Calculated properties

rigid-ion Morse (force field) gives zirconium orthosilicate (F-43m) a cell volume (24 atoms) of 584.9 Å³.